Computed values

Cs3KCd2F9 (space group No. 164)
functional: HSE06
sizes of the largest moments within atomic spheres (Cd): 0.11 μB
sizes of the largest moments within atomic spheres (F): 0.11 μB

HfWO4 (space group No. 65)
functional: HSE06
sizes of the largest moments within atomic spheres (W): 0.90 μB

KCaMnCl6 (space group No. 15)
functional: HSE06
sizes of the largest moments within atomic spheres (Mn): 3.76 μB

2H-niobium disulfide
functional: HSE06
sizes of the largest moments within atomic spheres (Nb): 0.49 μB

CsCaMnCl5 (space group No. 15)
functional: HSE06
sizes of the largest moments within atomic spheres (Mn): 4.36 μB

CoPa2SnO8 (space group No. 65)
functional: HSE06
sizes of the largest moments within atomic spheres (Co): 2.62 μB

TiNbF6 (space group No. 139)
functional: HSE06
sizes of the largest moments within atomic spheres (Nb): 0.98 μB
sizes of the largest moments within atomic spheres (Ti): 0.76 μB

BiPtCr2O8 (space group Cmmm)
functional: HSE06
sizes of the largest moments within atomic spheres (Cr): 2.36 μB
sizes of the largest moments within atomic spheres (O): 0.23 μB
sizes of the largest moments within atomic spheres (Pt): 0.17 μB